PdSeO4 (C2/c), (11-1) surface, ending in O (out of SeO2) over SeO (out of SeO2) and O
functional: r2SCAN
surface formation energy: 0.49 J/m^2

CuNi2AsO6 (P1)
functional: r2SCAN+U
calculated Eg^dir: 0.81 eV

diphosphorus tetrachloride (P2Cl4) (P-1), (1-10)-oriented surface
functional: r2SCAN+rVV10
surface formation energy: 0.11 J/m^2

lanthanum borate (LaBO3) (Cmcm)
functional: r2SCAN shifted to the HSE06 gap
a-axis refractive index at 589 nm: 1.83
n (E ∥ b, λ = 589 nm): 1.83
nc(589 nm): 1.84
experiment: LaBO3 (Pnma): refractive index 1.8 (at 589 nm, least principal value), refractive index 1.856 (at 589 nm, middle principal value)

K2Ni2CoO6 (C2/m)
functional: r2SCAN+U
calculated energy gap: 0.73 eV

Zn3SSe2 (P31m), iron-for-zinc substitution (next to 4 Se), 1 out of 18
functional: HSE06
calculated energy gap between occupied and unoccupied states: 2.433 eV
total spin moment ms of the cell: 4 μ_B
largest atomic spin magnetic moment: 3.534 μ_B

P-4m2 Si3Ge(112) [diamond structure (110)] on F-43m VFeSb(110)
functional: r2SCAN+rVV10
work of separation (WoS): 3.30 J/m^2
shortest interatomic distance across the interface: 2.24 Å
interface dipole potential step ΔV: 0.48 eV

magnesium tungsten silicide (MgW2Si2) (P4/mbm)
functional: PBEsol
density ρ: 10.30 g/cm^3
mean nearest-neighbor separation: 2.511 Å
unit-cell parameter a: 6.624 Å
c-axis lattice parameter: 3.294 Å
mean distance d_avg of the 6 nearest atoms from the W site: 2.553 Å

CrPd14As (Amm2)
functional: r2SCAN with spin–orbit coupling
anisotropy constant K: 0.13 MJ/m³
spin magnetisation: 0.12 T

potassium plutonium oxide (K2Pu2O7) (P21/m)
functional: r2SCAN+U
distance to the convex hull: 14 meV per atom
density ρ: 6.40 g/cm^3

Mg3Ru2PtSn3 (P-62m)
functional: r2SCAN
ε″ (interband, 0.5 eV): 42
ε″ (interband, 0.75 eV): 62
ε″ (interband, 1 eV): 32
ε″ (interband, 1.25 eV): 19
ε″ (interband, 1.5 eV): 18
ε″ (interband, 2 eV): 14

magnesium titanate (MgTiO3) (R32)
functional: PBEsol
lowest optical phonon frequency at Γ (imaginary shown as negative): -182.9 cm⁻¹
⟨ε∞⟩: 6.290
isotropically averaged refractive index n(λ → ∞): 2.508
extraordinary minus ordinary refractive index: 0.171
experiment: MgTiO3 (geikielite (hexagonal), R-3): refractive index 2.19 (mean index)

marcasite-type ruthenium dinitride
functional: r2SCAN
N_4d(EF) of Ru in states/(eV·Ru atom): 0.64
N_2p(EF) of N in states/(eV·N atom): 0.17

WMoGe2Si2 (P4/mmm)
functional: PBEsol+DMFT
calculated energy gap: 0.00 eV

Ba(H2S)(SH)2 (Pmc21)
functional: r2SCAN+rVV10
me* along a: 0.51 m_e
effective mass of electrons along the crystallographic c axis: 0.97 m_e
electron effective mass along [010]: 2.1 m_e

Ti7Ni6 (R-3m), -0.75% biaxial strain in the (0001) plane
functional: HISS
calculated energy gap: 0.00 eV